Computed values

Crystal	observed	Theory	Remark	Result
Si(111)/trigonal Pr2O3(0001) heterojunction, fit 2	the interface of Si with Pr2O3: valence band offset = 1.1 eV (Si's edge is the higher, film, XPS), conduction band offset = 1.1 eV (Pr2O3's edge is the higher)	r2SCAN+rVV10 with HSE06 band edges	4f levels left out	VBO (Si relative to Pr2O3) 2.14 eV; CBO (Si relative to Pr2O3) -1.94 eV
PtF4(010)/TiO2(101) (P42/mnm) heterojunction	-	r2SCAN+rVV10 with HSE06 band edges	-	VBO (PtF4 relative to TiO2) -0.00778 eV; CBO (PtF4 relative to TiO2) -0.0804 eV
CaF2(110)/LaBr3(11-20) heterojunction, fit 2	-	r2SCAN+rVV10 with HSE06 band edges	-	VBO (CaF2 relative to LaBr3) -1.13 eV; CBO (CaF2 relative to LaBr3) 3.96 eV
F-43m CdS(100) on C2/c NdB3O6(10-1)	-	r2SCAN+rVV10 with HSE06 band edges	4f levels left out	VBO (CdS relative to NdB3O6) 2.40 eV; CBO (CdS relative to NdB3O6) -2.94 eV
Na2S5(110)/ZnGa2O4(110) heterojunction	-	r2SCAN+rVV10 with HSE06 band edges	-	VBO (Na2S5 relative to ZnGa2O4) 2.45 eV; CBO (Na2S5 relative to ZnGa2O4) 0.81 eV
GeS(001)/ferroelectric orthorhombic HfO2(100) heterojunction	-	r2SCAN+rVV10 with HSE06 band edges	-	VBO (GeS relative to HfO2) 2.90 eV; CBO (GeS relative to HfO2) -1.45 eV
Cu2SiS3(010)/Bi2Ti4O11(100) heterojunction	-	r2SCAN+rVV10 with HSE06 band edges	-	VBO (Cu2SiS3 relative to Bi2Ti4O11) 1.95 eV; CBO (Cu2SiS3 relative to Bi2Ti4O11) 0.90 eV
LaOBr(001)/tetragonal HfO2(001) heterojunction	-	r2SCAN+rVV10 with HSE06 band edges	-	VBO (LaOBr relative to HfO2) 1.33 eV; CBO (LaOBr relative to HfO2) 0.05 eV
RuTe2(100)/Y2SiO5(10-1) heterojunction	-	r2SCAN+rVV10 with HSE06 band edges	-	VBO (RuTe2 relative to Y2SiO5) 2.46 eV; CBO (RuTe2 relative to Y2SiO5) -3.40 eV
SnS2(0001)/Bi2Te2Se(0001) heterojunction	-	r2SCAN+rVV10 with HSE06 band edges	-	VBO (SnS2 relative to Bi2Te2Se) -1.82 eV
Ba5Ta4O15(0001)/TeO2(101) heterojunction	-	r2SCAN+rVV10 with HSE06 band edges	-	VBO (Ba5Ta4O15 relative to TeO2) 0.52 eV; CBO (Ba5Ta4O15 relative to TeO2) 0.75 eV
BiOCl(001)/MgAl2Se4(0001) heterojunction	-	r2SCAN+rVV10 with HSE06 band edges	-	VBO (BiOCl relative to MgAl2Se4) -2.87 eV; CBO (BiOCl relative to MgAl2Se4) -1.46 eV
Ba3P2O8(0001)/WS2(0001) heterojunction	-	r2SCAN+rVV10 with HSE06 band edges	-	VBO (Ba3P2O8 relative to WS2) -0.248 eV; CBO (Ba3P2O8 relative to WS2) 5.31 eV
SrAu2O4(110)/ZnSe(110) heterojunction	-	r2SCAN+rVV10 with HSE06 band edges	-	VBO (SrAu2O4 relative to ZnSe) -0.92 eV; CBO (SrAu2O4 relative to ZnSe) -0.14 eV
tetragonal PbTiO3(100)/Sr3Sn2O7(100) heterojunction	-	r2SCAN+rVV10 with HSE06 band edges	-	VBO (PbTiO3 relative to Sr3Sn2O7) 1.18 eV; CBO (PbTiO3 relative to Sr3Sn2O7) -0.0950 eV
SrO(100)/Sb2S3(100) heterojunction	-	r2SCAN+rVV10 with HSE06 band edges	-	VBO (SrO relative to Sb2S3) -0.420 eV; CBO (SrO relative to Sb2S3) 2.57 eV